{"formula": "TaNbVRu", "sg": "P4mm, #99", "xc": "DFT-r2SCAN", "calculated band gap including spin-orbit coupling [eV]": 0.00}
{"formula": "Zr2Nb", "sg": "P4/nmm", "xc": "DFT-r2SCAN", "spectral width of the indefinite-permittivity range [eV]": 0.00, "average interband dielectric loss factor ε″ over the 800–2500 nm band": 47}